{"formula": "Ga2GeSe", "sg": "I-42d", "case": "Se antisite on the Ga site (Se_Ga)", "xc": "r2SCAN with HSE06 band edges", "zero-phonon line for electron capture in charge state 0 [eV]": 0.68, "relaxation energy for electron capture in charge state 0 [eV]": 0.18, "average phonon energy for electron capture in charge state 0 [meV]": 19, "lower-bound Huang-Rhys factor for capture of an electron by the defect with charge 0": 9.6, "classical electron capture barrier ΔE_b (initial charge 0) [eV]": 0.34, "emission peak energy for radiative electron capture in charge state 0 [eV]": 0.49}
{"formula": "ζ-niobia", "case": "F replacing O (F_O), crystallographic site 8f, atomic coordinates (0.11, 0.45, 0.97)", "xc": "r2SCAN with HSE06 band edges", "remark": "further charges may be stable", "ZPL (h⁺ capture at q = 0) [eV]": 3.61, "E_rel (h⁺ capture at q = 0) [eV]": 0.57, "average phonon energy for hole capture in charge state 0 [meV]": 86, "Huang–Rhys factor S (lower bound, hole capture, q = 0)": 6.6, "classical barrier for nonradiative hole capture in charge state 0 [eV]": 4.02, "emission peak energy for radiative hole capture in charge state 0 [eV]": 3.03}
{"formula": "cubic diamond (carbon)", "case": "Mg interstitial defect (Mg_i)", "xc": "r2SCAN with HSE06 band edges", "remark": "further charges may be stable", "zero-phonon line for electron capture in charge state +2 [eV]": 3.04, "relaxation energy for electron capture in charge state +2 [eV]": 1.22, "average phonon energy for electron capture in charge state +2 [meV]": 48, "lower-bound Huang-Rhys factor for capture of an electron by the defect with charge +2": 25.3, "classical electron capture barrier ΔE_b (initial charge +2) [eV]": 0.67, "emission peak energy for radiative electron capture in charge state +2 [eV]": 1.82}
{"formula": "sulvanite-type copper vanadium telluride", "sg": "P-43m", "case": "Mg replacing Cu (Mg_Cu)", "xc": "r2SCAN+rVV10 with HSE06 band edges", "remark": "further charges may be stable", "zero-phonon line for electron capture in charge state +1 [eV]": 0.67, "relaxation energy for electron capture in charge state +1 [eV]": 0.04, "emission peak energy for radiative electron capture in charge state +1 [eV]": 0.63, "full width at half maximum of the emission band at room temperature for electron capture at charge +1 [eV]": 0.11}
{"formula": "calcium monoaluminate (CaAl2O4)", "sg": "P21/c", "case": "Al self-interstitial (Al_i)", "xc": "r2SCAN with HSE06 band edges", "remark": "further charges may be stable", "ZPL (h⁺ capture at q = +1) [eV]": 4.52, "E_rel (h⁺ capture at q = +1) [eV]": 1.89, "average phonon energy for hole capture in charge state +1 [meV]": 60, "Huang–Rhys factor S (lower bound, hole capture, q = +1)": 31.2, "classical barrier for nonradiative hole capture in charge state +1 [eV]": 0.92, "emission peak energy for radiative hole capture in charge state +1 [eV]": 2.63}
{"formula": "TmMoO4F", "sg": "C2/m", "case": "N on O's site, site 8j at 0.21 0.31 0.16", "xc": "r2SCAN with HSE06 band edges", "zero-phonon line for electron capture in charge state 0 [eV]": 2.73, "relaxation energy for electron capture in charge state 0 [eV]": 1.07, "average phonon energy for electron capture in charge state 0 [meV]": 71, "classical electron capture barrier ΔE_b (initial charge 0) [eV]": 0.64, "emission peak energy for radiative electron capture in charge state 0 [eV]": 1.66, "full width at half maximum of the emission band at room temperature for electron capture at charge 0 [eV]": 0.69}
{"formula": "Ba2Y(CO3)2F3", "sg": "Pbcn", "case": "K replacing Ba (K_Ba)", "xc": "r2SCAN with HSE06 band edges", "remark": "further charges may be stable", "zero-phonon line for electron capture in charge state 0 [eV]": 5.75, "relaxation energy for electron capture in charge state 0 [eV]": 1.41, "average phonon energy for electron capture in charge state 0 [meV]": 83, "classical electron capture barrier ΔE_b (initial charge 0) [eV]": 3.34, "emission peak energy for radiative electron capture in charge state 0 [eV]": 4.34, "full width at half maximum of the emission band at room temperature for electron capture at charge 0 [eV]": 0.84}
{"formula": "Sr9Cu2Zn4O14", "sg": "C2/m", "case": "Sr vacancy (V_Sr), lattice site 4i, frac. coords [0.19, 0, 0.07]", "xc": "r2SCAN with HSE06 band edges", "remark": "further charges may be stable", "zero-phonon line for electron capture in charge state -1 [eV]": 2.22, "relaxation energy for electron capture in charge state -1 [eV]": 0.77, "average phonon energy for electron capture in charge state -1 [meV]": 55, "lower-bound Huang-Rhys factor for capture of an electron by the defect with charge -1": 13.9, "classical electron capture barrier ΔE_b (initial charge -1) [eV]": 0.69, "emission peak energy for radiative electron capture in charge state -1 [eV]": 1.45}
{"formula": "Ca4Al2Si2O11", "sg": "C2", "case": "N replacing O (N_O), on the 4c site with fractional coordinates (0.02, 0.79, 0.75)", "xc": "r2SCAN with HSE06 band edges", "zero-phonon line for electron capture in charge state 0 [eV]": 4.76, "relaxation energy for electron capture in charge state 0 [eV]": 1.47, "average phonon energy for electron capture in charge state 0 [meV]": 75, "lower-bound Huang-Rhys factor for capture of an electron by the defect with charge 0": 19.6, "emission peak energy for radiative electron capture in charge state 0 [eV]": 3.29}
{"formula": "ZnInAlO4", "sg": "Cmcm", "case": "Mn replacing Zn (Mn_Zn)", "xc": "r2SCAN with HSE06 band edges", "remark": "further charges may be stable", "zero-phonon line for electron capture in charge state +1 [eV]": 1.83, "relaxation energy for electron capture in charge state +1 [eV]": 1.15, "average phonon energy for electron capture in charge state +1 [meV]": 72, "lower-bound Huang-Rhys factor for capture of an electron by the defect with charge +1": 16.1, "classical electron capture barrier ΔE_b (initial charge +1) [eV]": 0.10}
{"formula": "BaAg2PdF6", "sg": "C2/m", "case": "interstitial F", "xc": "r2SCAN with HSE06 band edges", "remark": "further charges may be stable", "zero-phonon line for electron capture in charge state 0 [eV]": 1.96, "relaxation energy for electron capture in charge state 0 [eV]": 1.00, "average phonon energy for electron capture in charge state 0 [meV]": 39, "lower-bound Huang-Rhys factor for capture of an electron by the defect with charge 0": 25.3, "classical electron capture barrier ΔE_b (initial charge 0) [eV]": 0.23, "emission peak energy for radiative electron capture in charge state 0 [eV]": 0.96}
{"formula": "gold monochloride (AuCl)", "sg": "I41/amd", "case": "S replacing Cl (S_Cl)", "xc": "r2SCAN+rVV10 with HSE06 band edges", "zero-phonon line for electron capture in charge state 0 [eV]": 1.08, "relaxation energy for electron capture in charge state 0 [eV]": 0.12, "average phonon energy for electron capture in charge state 0 [meV]": 17, "lower-bound Huang-Rhys factor for capture of an electron by the defect with charge 0": 6.8, "classical electron capture barrier ΔE_b (initial charge 0) [eV]": 1.99, "emission peak energy for radiative electron capture in charge state 0 [eV]": 0.96}
{"formula": "K2AuP", "sg": "Cmcm", "case": "Mn replacing Au (Mn_Au)", "xc": "r2SCAN+rVV10 with HSE06 band edges", "zero-phonon line for electron capture in charge state +1 [eV]": 0.76, "relaxation energy for electron capture in charge state +1 [eV]": 0.20, "emission peak energy for radiative electron capture in charge state +1 [eV]": 0.56, "full width at half maximum of the emission band at room temperature for electron capture at charge +1 [eV]": 0.24}
{"formula": "ScI3", "sg": "R-3", "case": "Zn on Sc's site", "xc": "r2SCAN+rVV10 with HSE06 band edges", "remark": "further charges may be stable", "zero-phonon line for electron capture in charge state 0 [eV]": 2.26, "relaxation energy for electron capture in charge state 0 [eV]": 0.87, "average phonon energy for electron capture in charge state 0 [meV]": 14, "lower-bound Huang-Rhys factor for capture of an electron by the defect with charge 0": 61.9, "classical electron capture barrier ΔE_b (initial charge 0) [eV]": 0.55, "emission peak energy for radiative electron capture in charge state 0 [eV]": 1.39}
{"formula": "AgAlTeSe", "sg": "I212121", "case": "Se vacancy (V_Se)", "xc": "r2SCAN+rVV10 with HSE06 band edges", "ZPL (h⁺ capture at q = -1) [eV]": 1.66, "E_rel (h⁺ capture at q = -1) [eV]": 0.19, "average phonon energy for hole capture in charge state -1 [meV]": 23, "Huang–Rhys factor S (lower bound, hole capture, q = -1)": 8.5, "classical barrier for nonradiative hole capture in charge state -1 [eV]": 2.82, "emission peak energy for radiative hole capture in charge state -1 [eV]": 1.47}
{"formula": "ordered SiSe0.5S1.5", "sg": "Cm", "case": "F replacing Se (F_Se)", "xc": "r2SCAN+rVV10 with HSE06 band edges", "zero-phonon line for electron capture in charge state +1 [eV]": 2.20, "classical electron capture barrier ΔE_b (initial charge +1) [eV]": 0.04}